Simulation summary

1. LuAlF6 (R-3): HSE06 computed least direct gap 10.14 eV
2. β-Sn (I41/amd), (001)-plane biaxial strain: +0.8%: WC lowest optical phonon at the zone centre (negative if imaginary) 38.49 cm⁻¹
3. Nd2CuO4 (I4/mmm): HSE06 (remark: doubtful) net moment 0.7 μB/atom
4. K2S3O10 (C2): HSE06 computed band gap 6.9 eV
5. BiSbSe2Te (R3m), sheet, number of layers: 2: PBE+D3(BJ) cleavage energy 0.4 J/m2
6. Sc2BC2, (110) film, about 9 Å thick: vdW-DF-C09 density of states within about 0.2 eV of the Fermi level 0.314 states/eV per atom
7. Zn2SnF6 (P-31m): r2SCAN density 4.80 g/cm³, energy above competing phases 47 meV/atom, cohesive energy 3.76 eV/atom
8. wurtzite AlN (P63mc), (0001)-plane biaxial strain: +3%: LDA (VWN) mean electron mass 0.29 m_e
9. Rb4Cu4Br11 (P4/mmm): r²SCAN+rVV10 density 4.60 g/cm³, energy above competing phases 3 meV/atom, cohesive energy 2.99 eV/atom, states at Fermi level 0.20 per eV per atom
10. SiTaC2 (R-3m): r2SCAN volume 10 Å³/atom
11. NaSnN (P63mc): HSE06 computed least direct gap 2.13 eV
12. CsNa2MnS4 (I-42m): PBE largest atomic moment 1.65 μB, magnetisation 0.00 T, lead of parallel spins over the best other order -7.2 meV per magnetic atom
13. double perovskite Sr2AlSbO6, +1.5% [110] uniaxial strain: PBE static permittivity 22
14. MgZn2S3 (I-4m2): revPBE hole mass (harmonic mean over directions) 0.491 m_e
15. MnCl2 (P-3m1): r²SCAN+rVV10 exfoliation energy 12.5 meV/Å²
16. In2Sn3I2 (P-4m2): HSE06 computed least direct gap 0.06 eV